Simulation summary

Crystal; Symmetry; Theory; Result
As₂H₄O₉Ti; I4, #79; r²SCAN; "unit cell volume 672.6 Å³; number of formula units Z 4"
BaCu₂Pt₃; P6/mmm, #191; LDA; "unit cell volume 103.4 Å³; number of atoms in the cell 6"
Ba₃F₄P₂; C222, #21; r²SCAN; unit cell volume (Z = 4) 846.4 Å³
Ag₅Sr; P6/mmm, #191; CHGNet 0.3.0 (machine-learned potential); "unit cell volume 134.6 Å³; number of atoms in the cell 6"
1T-PdS₂; -; r²SCAN+D3(BJ); "unit cell volume 52.17 Å³; number of formula units Z 1"
AlSi₆; Cmmm, #65; r²SCAN; "unit cell volume 2747 Å³; number of formula units Z 20"
AsCoFe; Pnma, #62; r²SCAN; unit cell volume (Z = 4) 152.4 Å³
BeNa₂P₂Pb; P3m1, #156; r²SCAN+D3(BJ); "unit cell volume 127.9 Å³; number of formula units Z 1"
Ta3Ni20B6; Fm-3m; GGA-PBE; "unit cell volume 1182 Å³; number of formula units Z 4"
CdO₇Si₂Sn; C2, #5; GGA-PBE; "unit cell volume 271.6 Å³; number of atoms in the cell 22"
BC2As; Pmm2; GGA-PBEsol; unit cell volume (4 atoms) 36.69 Å³
calcite-type FeBO3; R-3c; r²SCAN+U; "unit cell volume (hexagonal axes) 270.3 Å³; number of formula units Z 6"
BiGeTa₆; F4₁32, #210; r²SCAN; "unit cell volume (64 atoms) 1160 Å³; volume per atom 18.12 Å³"
Pb8S7Se; P2/m; CHGNet 0.3.0 (machine-learned potential); "unit cell volume 441.5 Å³; number of formula units Z 1"
Sr4Ca2Hf3O10S2; P21/c; r²SCAN; "unit cell volume 673.7 Å³; number of atoms in the cell 42"
Al₂InSb₃; Cc, #9; r²SCAN+D3(BJ); unit cell volume (24 atoms) 737.5 Å³
RuW₇; Im3̄m, #229; r²SCAN; unit cell volume (16 atoms) 247.5 Å³
GeSbScTe₄; R3m, #160; r²SCAN+rVV10; unit cell volume (hexagonal axes, 21 atoms) 634.4 Å³
CrH₂MnO₄; P1, #1; r²SCAN+U; "unit cell volume 64.24 Å³; number of atoms in the cell 8"
HfMoN₂; P3̄m1, #164; PET-OMat-S (machine-learned potential); unit cell volume (4 atoms) 44.17 Å³
Ag₃Cu₉Ti₄; Pm3̄m, #221; MACE-MPA-0 (machine-learned potential); unit cell volume (Z = 1) 227.0 Å³
AlGaNP; Pmc2₁, #26; GGA-PBEsol; "unit cell volume 120.3 Å³; number of formula units Z 2"
Zn4CdS3Te2; P1; GGA-PBEsol; "unit cell volume 233.5 Å³; number of formula units Z 1; volume per atom 23.35 Å³"
AsCaNa; F4̄3m, #216; r²SCAN; unit cell volume (Z = 4) 331.0 Å³